Calculated properties

Crystal; Space group; Method; Calculated energy gap [eV]
C₆H₄Cl₂N₂O; C2/c; HSE06; 3.84